Computed values

## LiH3As2O7 (C2/m)
DFT (r2SCAN) results
highest phonon frequency ω_max: 3580 cm-1
highest LO phonon frequency at Γ: 3580 cm-1
phonon band center: 717 cm-1
Debye temperature θ_D from the average phonon frequency: 1375 K
widest phononic band gap: 1440 cm-1
vibrational energy at 0 K: 133.3 meV/atom

## ScInSe2 (R3m)
r²SCAN+rVV10 results
remark: has imaginary modes; may be too low, without LO-TO splitting
highest phonon frequency ω_max: 301 cm-1

## CsAgH2 (I-42d)
DFT (r2SCAN) results
highest phonon frequency ω_max: 1480 cm-1
phonon band center: 372 cm-1
Debye temperature θ_D from the average phonon frequency: 713 K
widest phononic band gap: 874 cm-1
vibrational energy at 0 K: 69.1 meV/atom
specific heat c_v at 298 K: 0.319 J/(g K)

## Cu2GaAlO4 (P-3m1)
DFT (r2SCAN) results
highest phonon frequency ω_max: 849 cm-1
highest LO phonon frequency at Γ: 849 cm-1
phonon band center: 383 cm-1
Debye temperature θ_D from the average phonon frequency: 735 K
widest phononic band gap: 0 cm-1
vibrational energy at 0 K: 71.2 meV/atom